Simulation summary

Within r2SCAN + spin-orbit coupling, valence-band holes in SnBrCl (Pnma, No. 62) is found to have a Seebeck coefficient at 300 K (doping 1e+18 per cm³) of 666 μV/K, a Seebeck coefficient at 300 K (doping 1e+19 per cm³) of 468 μV/K, a Seebeck coefficient at 300 K (doping 1e+20 per cm³) of 274 μV/K and a Seebeck coefficient at 300 K (doping 1e+21 per cm³) of 105 μV/K. Within HSE06 + spin-orbit coupling, electron carriers in brannerite-type magnesium metavanadate is found to have a Seebeck coefficient at 300 K (doping 1e+18 per cm³) of -756 μV/K, a Seebeck coefficient at 300 K (doping 1e+19 per cm³) of -558 μV/K, a Seebeck coefficient at 300 K (doping 1e+20 per cm³) of -360 μV/K and a Seebeck coefficient at 300 K (doping 1e+21 per cm³) of -170 μV/K. Within HSE06 + spin-orbit coupling, valence-band holes in lutetium tantalum oxide (Lu2Ta2O7) (Fd-3m, No. 227) is found to have a Seebeck coefficient at 300 K (doping 1e+18 per cm³) of 41 μV/K, a Seebeck coefficient at 300 K (doping 1e+19 per cm³) of 47 μV/K, a Seebeck coefficient at 300 K (doping 1e+20 per cm³) of 69 μV/K and a Seebeck coefficient at 300 K (doping 1e+21 per cm³) of 15 μV/K. Electron carriers in SnSr2SbP (P2_1/m, No. 11) was studied in HSE06 + spin-orbit coupling, where its Seebeck coefficient at 300 K (doping 1e+18 per cm³) equals -329 μV/K, its Seebeck coefficient at 300 K (doping 1e+19 per cm³) equals -149 μV/K, its Seebeck coefficient at 300 K (doping 1e+20 per cm³) equals -43 μV/K and its Seebeck coefficient at 300 K (doping 1e+21 per cm³) equals -44 μV/K.